Computed values

When La2Pt4AgZn3 (space group No. 115) is calculated with r2SCAN meta-GGA, the formation energy from the elements is -0.81 eV/atom. We ran r2SCAN meta-GGA on PdPt9Sn2 (space group No. 123) and found that its formation energy from the elements is -0.24 eV/atom. We ran r2SCAN meta-GGA on ZrPdAu2 (space group No. 59) and found that its formation energy from the elements is -0.67 eV/atom. We ran DFT-LDA on Rb2AuAgSe2 (space group No. 12) (remark: doubtful: it includes the strain energy of another functional's geometry) and found that its formation energy from the elements is -0.62 eV/atom.